PbSi5Ge6 in C222 by PBEsol -> volume of the conventional unit cell 546.1 Å³, number of atoms in the cell 24
almandine garnet Al2Fe3Si3O12 by PBE0 -> volume of the conventional unit cell (Z = 8) 1531 Å³, volume per atom 9.570 Å³
Zn3Hg2CdSe6 in Pmm2 by PET-MAD-S 1.6 (machine-learned potential) -> volume of the conventional unit cell 310.9 Å³, number of atoms in the cell 12
GaMnIrFe in F-43m by HSE06 -> volume of the conventional unit cell 224.6 Å³, number of atoms in the cell 16, volume per atom 14.04 Å³
SnSi7 in I-42m by PET-MAD-S 1.6 (machine-learned potential) -> volume of the conventional unit cell (16 atoms) 347.9 Å³, volume per atom 21.75 Å³
rock-salt InN in Fm-3m by optPBE-vdW -> volume of the conventional unit cell 105.4 Å³, number of atoms in the cell 8
ZnCa4O5 in I4 by PBEsol -> volume of the conventional unit cell (20 atoms) 256.4 Å³
body-centered cubic Ni by PBEsol -> volume of the conventional unit cell 20.91 Å³, number of atoms in the cell 2
LaMn2AlGaB in P4mm by PBEsol -> volume of the conventional unit cell (Z = 1) 91.78 Å³
SnSi3O8 in C2/m by SevenNet-0+D3(BJ) (machine-learned potential) -> volume of the conventional unit cell (24 atoms) 214.1 Å³
simple cubic Sb by PET-OMat-S (machine-learned potential) -> volume of the conventional unit cell (1 atom) 29.63 Å³, volume per atom 29.63 Å³
ZrPbSr2O6 in Fm-3m by SCAN -> volume of the conventional unit cell 588.9 Å³, number of formula units Z 4, volume per atom 14.72 Å³
CdPbTeSO6 in Pm by PBEsol -> volume of the conventional unit cell (Z = 1) 150.4 Å³
Pt3PdSi2 in Cm by r2SCAN -> volume of the conventional unit cell 184.5 Å³, number of atoms in the cell 12
GaRuCaSr in Pm by HSE06 -> volume of the conventional unit cell 249.4 Å³, number of atoms in the cell 8, volume per atom 31.18 Å³
InAgAuPd in P4_2/mmc by r²SCAN+SOC -> volume of the conventional unit cell 138.8 Å³, number of formula units Z 2, volume per atom 17.35 Å³
NiAs-type BaO in P6_3/mmc by r2SCAN -> volume of the conventional unit cell 82.07 Å³, number of formula units Z 2
Bi2Cd2O7 in C2/m by PBEsol (remark: doubtful: it relaxed to a cell whose proportions differ from the given one's by over 8%) -> volume of the conventional unit cell 363.3 Å³, number of atoms in the cell 22
Ga2Ni4Ca in I4/mcm by r2SCAN -> volume of the conventional unit cell (28 atoms) 398.7 Å³
S3O8 in Cm by r²SCAN+rVV10 -> volume of the conventional unit cell (22 atoms) 325.8 Å³, volume per atom 14.81 Å³
Ba3HfZr2O9 in P-3m1 by HSE06 -> volume of the conventional unit cell 220.1 Å³, number of formula units Z 1
stannite-type CdCu2GeTe4 by vdW-DF3-opt2 -> volume of the conventional unit cell 461.7 Å³, number of atoms in the cell 16, volume per atom 28.85 Å³
MgSrO2 in I4_1/amd by PBEsol -> volume of the conventional unit cell (16 atoms) 214.2 Å³
MgTa2S4 in Imm2 by PBEsol -> volume of the conventional unit cell (14 atoms) 251.6 Å³
MoTa2Ba3O9 in P-3m1 by r²SCAN+U -> volume of the conventional unit cell (Z = 1) 208.0 Å³
SnSi2 in I4/mmm by PET-OMat-S (machine-learned potential) -> volume of the conventional unit cell (6 atoms) 118.7 Å³, volume per atom 19.78 Å³
Pt5Rh in P4/mmm by r2SCAN -> volume of the conventional unit cell (Z = 1) 90.43 Å³
ZnCd2S2Se in P3m1 by LDA -> volume of the conventional unit cell (Z = 1) 137.6 Å³, volume per atom 22.93 Å³
Cr3Ti in Immm by HSE06 -> volume of the conventional unit cell 97.83 Å³, number of formula units Z 2, volume per atom 12.23 Å³
MoHfCN in Pmn2_1 by PBEsol -> volume of the conventional unit cell 89.64 Å³, number of atoms in the cell 8
Al2In4B2Sb3As5 in C2 by PET-OMAD-S+D3(BJ) (machine-learned potential) -> volume of the conventional unit cell 765.4 Å³, number of atoms in the cell 32
GaPd2Y3 in P4/mmm by r²SCAN+SOC -> volume of the conventional unit cell (Z = 1) 131.5 Å³